{"formula": "Sr2H2IBr", "sg": "P4mm, tetragonal", "xc": "r2SCAN+rVV10, for one domain at 0 K", "unsigned longitudinal piezoelectric modulus d in the c direction [pC/N]": 3.6}
{"formula": "MoInBiO6", "sg": "Pca2_1, orthorhombic", "xc": "r2SCAN, for one domain at 0 K", "unsigned longitudinal piezoelectric modulus d in the c direction [pC/N]": 9.3}
{"formula": "TiZr11O24", "sg": "P1, triclinic", "xc": "r2SCAN, for one domain at 0 K", "unsigned longitudinal piezoelectric modulus d in the c direction [pC/N]": 2.3}
{"formula": "CaZrO3", "sg": "R3c", "xc": "r2SCAN, for one domain at 0 K", "unsigned longitudinal piezoelectric modulus d in the c direction [pC/N]": 11.9}
{"formula": "BaGeP2Se6", "sg": "P2_1, monoclinic", "xc": "r2SCAN+rVV10, for one domain at 0 K", "unsigned longitudinal piezoelectric modulus d in the c direction [pC/N]": 0.0}
{"formula": "tetragonal NbO5P", "xc": "a symmetry test for piezoelectricity", "unsigned longitudinal piezoelectric modulus d in the c direction [pC/N]": 0.0, "maximum electromechanical coupling coefficient k_t² [%]": 0.0, "d_33,max [pC/N]": 0.0, "e_33,max [C/m2]": 0.00, "max. clamped-film piezoelectric constant e31,f [C/m2]": 0.00, "maximum longitudinal piezoelectric voltage coefficient [mV m/N]": 0}
{"formula": "RbPbF3", "sg": "R3c", "xc": "r2SCAN, for one domain at 0 K", "unsigned longitudinal piezoelectric modulus d in the c direction [pC/N]": 11.6}
{"formula": "CsScO2", "sg": "I-42d", "xc": "PBEsol, for one domain at 0 K", "unsigned longitudinal piezoelectric modulus d in the c direction [pC/N]": 0.0}
{"formula": "Ga2AgO4H", "sg": "R-3m, rhombohedral", "xc": "a symmetry test for piezoelectricity", "unsigned longitudinal piezoelectric modulus d in the c direction [pC/N]": 0.0, "maximum electromechanical coupling coefficient k_t² [%]": 0.0, "d_33,max [pC/N]": 0.0, "e_33,max [C/m2]": 0.00, "maximum longitudinal piezoelectric voltage coefficient [mV m/N]": 0, "hydrostatic piezoelectric coefficient d_h [pC/N]": 0.0}
{"formula": "TiSrLi2O4", "sg": "I-42m, tetragonal", "xc": "r2SCAN, for one domain at 0 K", "unsigned longitudinal piezoelectric modulus d in the c direction [pC/N]": 0.0}
{"formula": "CuLuS2", "sg": "R3m, rhombohedral", "xc": "r2SCAN, for one domain at 0 K", "unsigned longitudinal piezoelectric modulus d in the c direction [pC/N]": 2.2}
{"formula": "Zn2RbCl5", "sg": "P31m, trigonal", "xc": "r2SCAN+rVV10, for one domain at 0 K", "unsigned longitudinal piezoelectric modulus d in the c direction [pC/N]": 17.1}
{"formula": "ZrO2", "sg": "Pbcm", "xc": "a symmetry test for piezoelectricity", "unsigned longitudinal piezoelectric modulus d in the c direction [pC/N]": 0.0, "maximum electromechanical coupling coefficient k_t² [%]": 0.0, "d_33,max [pC/N]": 0.0, "e_33,max [C/m2]": 0.00, "max. clamped-film piezoelectric constant e31,f [C/m2]": 0.00, "maximum longitudinal piezoelectric voltage coefficient [mV m/N]": 0}
{"formula": "TiSnO4", "sg": "Cmmm", "xc": "a symmetry test for piezoelectricity", "unsigned longitudinal piezoelectric modulus d in the c direction [pC/N]": 0.0, "maximum electromechanical coupling coefficient k_t² [%]": 0.0, "d_33,max [pC/N]": 0.0, "e_33,max [C/m2]": 0.00, "max. clamped-film piezoelectric constant e31,f [C/m2]": 0.00, "maximum longitudinal piezoelectric voltage coefficient [mV m/N]": 0}
{"formula": "Na3SbAs2F18", "sg": "P-3, trigonal", "xc": "a symmetry test for piezoelectricity", "unsigned longitudinal piezoelectric modulus d in the c direction [pC/N]": 0.0, "maximum electromechanical coupling coefficient k_t² [%]": 0.0, "d_33,max [pC/N]": 0.0, "e_33,max [C/m2]": 0.00, "max. clamped-film piezoelectric constant e31,f [C/m2]": 0.00, "maximum longitudinal piezoelectric voltage coefficient [mV m/N]": 0}